DFT results

[r²SCAN] monoclinic Zr2P3NO13 (space group Cc): cell volume V (76 atoms) = 1065 Å³
[PBEsol] trigonal AgCuSn3 (space group P3m1): cell volume V (5 atoms) = 111.2 Å³
[PET-MAD-S 1.6 (machine-learned potential)] monoclinic BaSrPt2Al3 (space group Cm): cell volume V = 325.5 Å³, number of formula units Z = 2
[PBEsol] rhombohedral Sr2FeCuO6 (space group R-3): cell volume V (hexagonal axes) = 330.2 Å³, number of atoms in the cell = 30
[r²SCAN+rVV10] orthorhombic Zn2AlO2N (space group Cmc21): cell volume V (Z = 4) = 269.0 Å³
[PET-OMAD-S (machine-learned potential)] YGaN2 (space group P3m1): cell volume V (Z = 1) = 58.53 Å³
[HSE06] InAlGaP2Sb (space group Cm): cell volume V (24 atoms) = 597.6 Å³
[GFN1-xTB (tight binding)] HfTi3O8 (space group C222): cell volume V = 257.8 Å³, number of formula units Z = 2
[PBE] WMoO6 (space group P4/mmm): cell volume V = 111.4 Å³, number of formula units Z = 1, volume per atom = 13.93 Å³
[HSE06] hexagonal ScRuP (space group P-62m): cell volume V = 132.5 Å³, number of atoms in the cell = 9
[r²SCAN] orthorhombic MgSnO3 (space group Cmcm): cell volume V = 216.3 Å³, number of atoms in the cell = 20
[PET-OMAD-S (machine-learned potential)] rhombohedral Sn2CGe (space group R3m): cell volume V (hexagonal axes) = 259.4 Å³, number of formula units Z = 3, volume per atom = 21.61 Å³
[r²SCAN+U] cubic Cu3MgCo4O12 (space group Im-3): cell volume V (40 atoms) = 349.6 Å³
[r²SCAN+SOC] trigonal InGa5N5Sb (space group P3m1): cell volume V = 179.3 Å³, number of formula units Z = 1
[r²SCAN] trigonal KNpMoO6 (space group P-31c): cell volume V (Z = 2) = 298.8 Å³
[r²SCAN] orthorhombic MgRh2P (space group Cmcm): cell volume V = 227.2 Å³, number of formula units Z = 4
[PBEsol] Nb2GaC MAX phase: cell volume V (8 atoms) = 113.2 Å³
[r²SCAN] orthorhombic HfGe2N4 (space group Pbam): cell volume V = 510.7 Å³, number of atoms in the cell = 42, volume per atom = 12.16 Å³
[HSE06] phenakite (Be2SiO4): cell volume V (hexagonal axes, 126 atoms) = 1110 Å³
[PET-OMat-S (machine-learned potential)] orthorhombic Ti3PtB4 (space group Pmmm): cell volume V = 82.70 Å³, number of formula units Z = 1
[PET-OMat-S (machine-learned potential)] CuGaSeTe (space group I212121): cell volume V (Z = 4) = 405.9 Å³
[PBEsol] orthorhombic Ta4CN3 (space group Cmm2): cell volume V (16 atoms) = 172.3 Å³
[r²SCAN] La2NiAl6Si4 (space group R-3m): cell volume V (hexagonal axes, 39 atoms) = 785.1 Å³
[PBEsol] CaCO3 (space group R32): cell volume V (hexagonal axes, 15 atoms) = 185.3 Å³, volume per atom = 12.35 Å³
[r²SCAN] orthorhombic In3AlP2N2 (space group Amm2): cell volume V = 300.0 Å³, number of formula units Z = 2
[r²SCAN] triclinic Ba24RuMo7O48 (space group P-1): cell volume V (Z = 1) = 1291 Å³, volume per atom = 16.14 Å³
[PBEsol] trigonal RaMgAsH (space group P3m1): cell volume V = 92.10 Å³, number of atoms in the cell = 4
[r²SCAN] X2-Sc2SiO5 (space group C2/c): cell volume V = 750.1 Å³, number of atoms in the cell = 64
[r²SCAN] tetragonal Cs2Te (space group P42/mnm): cell volume V (6 atoms) = 440.3 Å³
[r²SCAN] cubic Ce4S5O3 (space group P-43m): cell volume V = 238.1 Å³, number of atoms in the cell = 12
[r²SCAN] tetragonal InLiO (space group P-42m): cell volume V (Z = 4) = 197.2 Å³, volume per atom = 16.44 Å³
[r²SCAN] orthorhombic La2NiCu (space group Amm2): cell volume V = 192.7 Å³, number of formula units Z = 2, volume per atom = 24.09 Å³